Computed values

| Compound | Space group | Theory | Result |
|---|---|---|---|
| Sr2AlO3Br | P21/c, no. 14 | r2SCAN | unit-cell volume (28 atoms) 546.3 Å³ |
| Nb6Fe7 | R-3m, no. 166 | SevenNet-l3i5 (machine-learned potential) | volume of the conventional unit cell (hexagonal axes, Z = 3) 555.1 Å³ |
| Dy2MnZn2Ge6 | Cmcm, no. 63 | PBE | volume of the conventional unit cell 827.2 Å³; number of atoms in the cell 44 |
| TaICl6 | C2, no. 5 | rev-vdW-DF2 | unit cell volume 487.5 Å³; number of atoms in the cell 16 |
| indium(III) phosphate | I-4, no. 82 | B1WC | cell volume V 213.0 Å³; number of formula units Z 2 |
| caesium selenide | I4/mmm, no. 139 | rev-vdW-DF2 | cell volume V 590.4 Å³; number of atoms in the cell 12; volume per atom 49.20 Å³ |
| AuIn3P2Se2 | P-4m2, no. 115 | OFR2 | volume of the conventional unit cell (Z = 1) 210.6 Å³; volume per atom 26.32 Å³ |
| Cs4CuBr3 | Cmmm, no. 65 | PET-MAD-S 1.6 (machine-learned potential) | unit cell volume (16 atoms) 782.5 Å³ |
| Ba2TiPbO6 | Amm2 | PBE | unit-cell volume (20 atoms) 303.2 Å³ |
| cubic double perovskite Ba2ScTaO6 | - | r2SCAN+rVV10 | unit-cell volume (40 atoms) 553.6 Å³; volume per atom 13.84 Å³ |
| In3Ga2F9 | R-3c, no. 167 | r2SCAN | unit-cell volume (hexagonal axes, 84 atoms) 1383 Å³ |
| SmCd2Ga2 | Imma, no. 74 | r2SCAN | unit cell volume (20 atoms) 424.8 Å³; volume per atom 21.24 Å³ |
| Sr2AgAuBi2 | P3m1 | r2SCAN+rVV10 | cell volume V 175.6 Å³; number of formula units Z 1 |
| La2MgPt3Si4 | P-4m2, no. 115 | r2SCAN | conventional cell volume (10 atoms) 188.3 Å³ |
| Ti2Nb3S2 | I4/mmm, no. 139 | r2SCAN | cell volume (14 atoms) 241.4 Å³ |
| Mg2AsCl | R3m, no. 160 | PBE+D3(BJ) | volume of the unit cell (hexagonal axes) 306.0 Å³; number of atoms in the cell 12; volume per atom 25.50 Å³ |
| Y2Bi12O14(TeO3)4TeSe2 | Fmm2, no. 42 | r2SCAN+rVV10 | volume of the conventional unit cell (188 atoms) 3188 Å³ |
| Ba3In2WO9 | P-3m1, no. 164 | PBEsol | unit cell volume 214.1 Å³; number of formula units Z 1 |
| LaIr2GeSi | I4mm, no. 107 | vdW-DF3-opt2 | volume of the conventional unit cell (Z = 2) 180.6 Å³ |
| NaHf2N3 | P-3m1 | mBEEF | unit cell volume 73.79 Å³; number of formula units Z 1 |
| La2RuAlO6 | I4/m, no. 87 | PBEsol | unit cell volume (Z = 2) 229.3 Å³ |
| Au3Bi2PS6 | P-3m1, no. 164 | PBE | unit cell volume 246.9 Å³; number of atoms in the cell 12; volume per atom 20.57 Å³ |
| RePt3 | P63/mmc | PBEsol | unit cell volume (8 atoms) 118.9 Å³ |
| Mg2RuGa3 | R-3m, no. 166 | WC | unit cell volume (hexagonal axes) 297.3 Å³; number of atoms in the cell 18 |
| YMnC | P42/nnm, no. 134 | r2SCAN | unit-cell volume (Z = 4) 199.1 Å³ |
| LiMnO | I4/mmm, no. 139 | PBE | unit cell volume (Z = 8) 281.8 Å³ |
| S-phase MgCuAl2 | - | PBEsol | cell volume (16 atoms) 258.8 Å³ |
| CdZn3S3Te | P3m1, no. 156 | r2SCAN | unit-cell volume 185.5 Å³; number of formula units Z 1 |
| MgCdHg2Se4 | P3m1 | PBEsol | unit cell volume 450.1 Å³; number of atoms in the cell 16 |
| Ni2Ga2Ge | C2/m, no. 12 | LDA | volume of the unit cell (Z = 2) 132.4 Å³ |
| Ti7NiSi8 | Cm | PBE | cell volume V (Z = 2) 471.5 Å³ |
| BaSrPbSnO6 | P3m1, no. 156 | MACE-MPA-0 (machine-learned potential) | conventional cell volume 194.1 Å³; number of atoms in the cell 10 |